Computed values

| crystal | symmetry | method | result |
|---|---|---|---|
| Ca2NiIn8 | P4/mmm | r2SCAN | real part ε<sub>1</sub> of the complex permittivity for 633 nm light -21; imaginary part of the dielectric constant at a wavelength of 633 nm 22 |
| orthorhombic TbAsS | Pnma | r2SCAN | real part ε<sub>1</sub> of the complex permittivity for 633 nm light 3.0; imaginary part of the dielectric constant at a wavelength of 633 nm 19 |
| tetragonal Sc<sub>4</sub>CSe<sub>3</sub> | I4/mmm | r2SCAN | real part ε<sub>1</sub> of the complex permittivity for 633 nm light 6.1; imaginary part of the dielectric constant at a wavelength of 633 nm 3.3 |
| tetragonal Ti<sub>2</sub>AuSn | P4/mmm | r2SCAN | real part ε<sub>1</sub> of the complex permittivity for 633 nm light 6.3; imaginary part of the dielectric constant at a wavelength of 633 nm 19 |
| tetragonal LaRhN | P4<sub>2</sub>/mmc | r2SCAN | real part ε<sub>1</sub> of the complex permittivity for 633 nm light 1.5; imaginary part of the dielectric constant at a wavelength of 633 nm 17 |
| orthorhombic ScHf<sub>3</sub>Co<sub>2</sub> | Pmc2<sub>1</sub> | r2SCAN | real part ε<sub>1</sub> of the complex permittivity for 633 nm light 5.5; imaginary part of the dielectric constant at a wavelength of 633 nm 23 |
| tetragonal Y<sub>2</sub>HfPt<sub>4</sub>Ga<sub>3</sub> | P-4m2 | r2SCAN | real part ε<sub>1</sub> of the complex permittivity for 633 nm light -0.57; imaginary part of the dielectric constant at a wavelength of 633 nm 15 |
| NiRhIn2 | P4/mmm | r2SCAN | real part ε<sub>1</sub> of the complex permittivity for 633 nm light -1.3; imaginary part of the dielectric constant at a wavelength of 633 nm 11 |
| cubic Fe<sub>2</sub>RhSi | F-43m | r2SCAN | real part ε<sub>1</sub> of the complex permittivity for 633 nm light -3.8; imaginary part of the dielectric constant at a wavelength of 633 nm 31 |
| orthorhombic Mg<sub>5</sub>Rh<sub>2</sub>Ag | Pbam | r2SCAN | real part ε<sub>1</sub> of the complex permittivity for 633 nm light -2.9; imaginary part of the dielectric constant at a wavelength of 633 nm 13 |
| triclinic Ag<sub>4</sub>Al<sub>3</sub> | P-1 | r2SCAN | real part ε<sub>1</sub> of the complex permittivity for 633 nm light -18; imaginary part of the dielectric constant at a wavelength of 633 nm 22 |
| rhombohedral BaMgCuGa | R3m | r2SCAN | real part ε<sub>1</sub> of the complex permittivity for 633 nm light -6.0; imaginary part of the dielectric constant at a wavelength of 633 nm 11 |
| tetragonal NiPt<sub>2</sub>Zn<sub>3</sub> | P4/mmm | r2SCAN | real part ε<sub>1</sub> of the complex permittivity for 633 nm light -7.1; imaginary part of the dielectric constant at a wavelength of 633 nm 15 |
| tetragonal La<sub>2</sub>PdGa<sub>12</sub> | P4/nbm | r2SCAN | real part ε<sub>1</sub> of the complex permittivity for 633 nm light 2.0; imaginary part of the dielectric constant at a wavelength of 633 nm 26 |
| tetragonal HfMo<sub>2</sub> | I4/mmm | r2SCAN | real part ε<sub>1</sub> of the complex permittivity for 633 nm light 9.0; imaginary part of the dielectric constant at a wavelength of 633 nm 34 |
| La2RhCu | P21/m | r2SCAN | imaginary part of the dielectric constant at a wavelength of 633 nm 19 |
| Sr3Pd2 | P4/mbm | r2SCAN | real part ε<sub>1</sub> of the complex permittivity for 633 nm light -3.1; imaginary part of the dielectric constant at a wavelength of 633 nm 13 |
| cubic LiLu<sub>2</sub>Ir | Fm-3m | r2SCAN | real part ε<sub>1</sub> of the complex permittivity for 633 nm light 0.98; imaginary part of the dielectric constant at a wavelength of 633 nm 9.0 |
| Pd3Cu12Au | P4/mmm | r2SCAN | real part ε<sub>1</sub> of the complex permittivity for 633 nm light -12; imaginary part of the dielectric constant at a wavelength of 633 nm 15 |
| CeS | Fm-3m | r2SCAN | real part ε<sub>1</sub> of the complex permittivity for 633 nm light -1.9; imaginary part of the dielectric constant at a wavelength of 633 nm 9.2 |
| Sm3Os | Pnma | r2SCAN | real part ε<sub>1</sub> of the complex permittivity for 633 nm light 2.1; imaginary part of the dielectric constant at a wavelength of 633 nm 23 |